At the DFT-r2SCAN level, CaNi2O2 (space group P-3m1, No. 164) shows a unit cell volume of 58.10 Å³ and a number of formula units Z of 1.
At the DFT (LDA) level, Hf3S2Se3Te (space group P3m1, No. 156) shows a unit cell volume of 207.3 Å³, a number of formula units Z of 1 and a volume per atom of 23.04 Å³.
According to r2SCAN+U, NaCa2Mn2(AsO4)3 (space group I41/acd, No. 142) has a unit cell volume of 1965 Å³, a number of formula units Z of 8 and a volume per atom of 12.28 Å³.
At the DFT-r2SCAN level, Sc2AsSb (space group Fd-3m, No. 227) shows a unit cell volume (64 atoms) of 1469 Å³.
According to MACE-MPA-0 (machine-learned potential), La3Pt2O7 (space group I4/mmm, No. 139) has a unit cell volume (24 atoms) of 342.0 Å³.
According to optB86b-vdW, Tl2Zr(BO3)2 (space group R-3m, No. 166) has a unit cell volume (hexagonal axes, 33 atoms) of 468.6 Å³ and a volume per atom of 14.20 Å³.
At the DFT-r2SCAN level, Mg2PbF6 (space group P-31m, No. 162) shows a unit cell volume of 124.5 Å³ and a number of formula units Z of 1.
At the rev-vdW-DF2 level, TiPt2S3Se3 (space group P3m1, No. 156) shows a unit cell volume of 182.7 Å³ and a number of atoms in the cell of 9.